With r²SCAN+rVV10 shifted to the HSE06 gap, we obtain for PdRb2I2Cl4 in I4/mmm a direct optical absorption onset E$_{onset}$ at 10 μm⁻¹ of 1.70 eV and a photovoltaic efficiency limit of a 0.5 μm film from direct optical transitions of 23.0 %.